Computed values

crystal, space group, system, method, result
Li₅Co₃As₄ (lithium cobalt arsenide), "P4̄2m, tetragonal", "double counting: fixed, kelvin: 600", PBEsol+DMFT at 600 K with a fixed double counting, "magnetic ions' share of the states at the poorer edge of the gap by DMFT, taken as 0 if there is no gap or a wide band sets it 0.0 %"
thortveitite-type Mn₂As₂O₇, -, "double counting: following, kelvin: 600", PBEsol+DMFT at 600 K, "magnetic ions' share of the states at the poorer edge of the gap by DMFT, taken as 0 if there is no gap or a wide band sets it 0.0 %; mean lasting moment of the Mn atoms by DMFT 4.9 μB"
KCo₂S₂ (potassium cobalt sulfide), "I4/mmm, tetragonal", "double counting: fixed, kelvin: 600", PBEsol+DMFT at 600 K with no U on the anions and a fixed double counting, "magnetic ions' share of the states at the poorer edge of the gap by DMFT, taken as 0 if there is no gap or a wide band sets it 0.0 %"
Mo₂Cr₃Si (molybdenum chromium silicide), "P6₃/mmc, hexagonal", "double counting: fixed, kelvin: 600", PBEsol+DMFT at 600 K with a fixed double counting, "magnetic ions' share of the states at the poorer edge of the gap by DMFT, taken as 0 if there is no gap or a wide band sets it 0.0 %"